First-principles data

m-hafnium dioxide, tungsten–barium complex (W(Hf)–Ba(Hf))
functional: HSE
ε(+1/0) − E_v: 1.02 eV
donor ionization energy (+1/0): 4.66 eV
acceptor ionization energy (0/-1): 3.42 eV
E_c − ε(0/-1): 2.27 eV
ε(-1/-2) − E_v: 4.04 eV
E_c − ε(-1/-2): 1.65 eV

tetragonal zinc orthotitanate, niobium dopant on a titanium site
functional: DD-RSH-CAM
remark: further charges may be stable
ε(+1/0) − E_v: 4.44 eV
donor ionization energy (+1/0): 1.19 eV

monoclinic CaLaGa3S7 (space group P2_1, no. 4), hydrogen at an interstitial site
functional: r2SCAN with HSE06 band edges
ε(+1/-1) − E_v: 1.94 eV
E_c − ε(+1/-1): 1.39 eV

orthorhombic zinc orthostannate (space group Cmmm, no. 65), fluorine dopant on an oxygen site, 4j, frac. coords. 0 0.28 0.5
functional: HSE
ε(+1/0) − E_v: 2.47 eV
donor ionization energy (+1/0): 0.01 eV

rhombohedral NaSmSe2 (space group R-3m, no. 166), sodium self-interstitial
functional: r2SCAN+rVV10 with HSE06 band edges
remark: 4f levels left out
ε(+1/0) − E_v: 2.50 eV
donor ionization energy (+1/0): 0.04 eV

h-boron nitride (space group P6_3/mmc, no. 194), aluminum at an interstitial site
functional: r2SCAN+rVV10 with HSE06 band edges
remark: further charges may be stable
ε(-1/-2) − E_v: 5.28 eV

Ca3AsN (space group Pnma), interstitial N
functional: r2SCAN with HSE06 band edges
remark: further charges may be stable
ε(+1/-1) − E_v: 0.29 eV
E_c − ε(+1/-1): 1.41 eV

cotunnite-type calcium hydride, missing calcium atom
functional: HSE
ε(+2/0) − E_v: 1.71 eV
E_c − ε(+2/0): 2.34 eV
ε(0/-2) − E_v: 2.40 eV
E_c − ε(0/-2): 1.65 eV